Simulation summary

| Compound | Space group | Theory | Result |
|---|---|---|---|
| Cu4PtTa | F-43m | DFT (PBEsol) | cell volume 302.7 Å³; number of formula units Z 4 |
| Sn3Mg3Lu2 | P4/mmm | DFT (r2SCAN) | unit cell volume 206.4 Å³; number of formula units Z 1 |
| Mn5Sr5O13 | P4/m | hybrid DFT (HSE06) | cell volume V 281.1 Å³; number of atoms in the cell 23 |
| Al8Cu4Hf | I4/mmm | DFT (r2SCAN) | volume of the conventional unit cell (26 atoms) 374.1 Å³ |
| ZnGeO3 | R-3c | MACE-MPA-0 (machine-learned potential) | cell volume (hexagonal axes, Z = 6) 347.6 Å³; volume per atom 11.59 Å³ |
| RbBC | P63/mmc | DFT-LDA | volume of the conventional unit cell (Z = 2) 73.05 Å³ |
| GeHfO4 | P21/c | PET-OMAD-S+D3(BJ) (machine-learned potential) | volume of the unit cell (Z = 2) 128.3 Å³ |
| Sr2Cu2In | Immm | PET-OMat-S (machine-learned potential) | volume of the conventional unit cell (10 atoms) 260.1 Å³ |
| Ca3SrGe2O8 | Amm2 | hybrid DFT (HSE06) | conventional cell volume 336.2 Å³; number of formula units Z 2 |
| AlNi4Hf2Mg | P-3m1 | DFT (PBEsol) | unit-cell volume (8 atoms) 115.0 Å³ |
| Sn2Te5 | C2/m | DFT (r2SCAN) | conventional cell volume (Z = 2) 515.8 Å³ |
| LaPbO | P4/nmm | DFT (r2SCAN) | volume of the conventional unit cell (Z = 2) 145.6 Å³ |
| In2Al2P3As | Cmm2 | mBEEF | cell volume V 376.4 Å³; number of atoms in the cell 16 |
| BaSb2O6 | P-31m | hybrid DFT (HSE06) | unit-cell volume (Z = 1) 141.8 Å³ |
| Ti3GeO8 | P3m1 | DFT-LDA | volume of the unit cell 272.4 Å³; number of formula units Z 1 |
| L12 Al3Sc | - | DFT (r2SCAN) | volume of the conventional unit cell (4 atoms) 68.18 Å³ |
| half-Heusler CoZrSb | - | RPBE | unit-cell volume (12 atoms) 231.5 Å³ |
| GaAl2W6C3 | Cm | DFT (r2SCAN) | unit cell volume 312.5 Å³; number of atoms in the cell 24 |
| Zn5HgTe6 | P3m1 | SevenNet-l3i5 (machine-learned potential) | cell volume (Z = 1) 368.3 Å³ |
| Sn7BeBa8O16 | P1 | r²SCANh | unit-cell volume (32 atoms) 621.8 Å³ |
| Rh2La3CaSi6 | P6/mmm | DFT (r2SCAN) | volume of the unit cell (12 atoms) 257.2 Å³ |
| TaVSe4 | Cmmm | DFT (PBE) | cell volume 274.1 Å³; number of atoms in the cell 12 |
| C8H5FN2O6 | P-1 | rVV10 | volume of the unit cell 459.6 Å³; number of formula units Z 2 |
| Au2TiMg | Fm-3m | DFT (r2SCAN) | unit cell volume 273.9 Å³; number of atoms in the cell 16 |
| WS3 | P6/mmm | PET-OMat-S (machine-learned potential) | volume of the conventional unit cell 332.7 Å³; number of formula units Z 3 |
| Sc2Mg3O6 | R3m | DFT (PBEsol) | volume of the unit cell (hexagonal axes, 33 atoms) 398.9 Å³ |
| ordered Hf0.5Zr0.5O2 | Pmmn | SevenNet-l3i5 (machine-learned potential) | unit cell volume 138.1 Å³; number of atoms in the cell 12; volume per atom 11.51 Å³ |
| GeTc2O6 | P-31m | DFT (r2SCAN) | volume of the conventional unit cell 89.01 Å³; number of atoms in the cell 9; volume per atom 9.890 Å³ |
| CrMo3Fe2 | Amm2 | DFT (PBEsol) | conventional cell volume 158.5 Å³; number of formula units Z 2; volume per atom 13.21 Å³ |
| Ag2TaNbO6 | R3 | DFT-LDA | cell volume V (hexagonal axes) 349.6 Å³; number of atoms in the cell 30 |
| Sn2MgO3 | Pnma | DFT (r2SCAN) | volume of the conventional unit cell (Z = 4) 375.8 Å³ |
| Lu2Zn2O5 | P2/m | DFT (r2SCAN) | unit-cell volume (36 atoms) 459.0 Å³; volume per atom 12.75 Å³ |